Calculated properties

CuAu-I ordered InGaAs2 [P-4m2] by hybrid HSE06, quasi-harmonic to first order -> mean linear thermal expansion at 300 K by HSE06 6.0 10⁻⁶/K, mean linear thermal expansion from 300 to 1000 K by HSE06 6.4 10⁻⁶/K, mean Grüneisen parameter at 300 K by HSE06 0.75, thermal pressure coefficient at 300 K by HSE06 1.13 MPa/K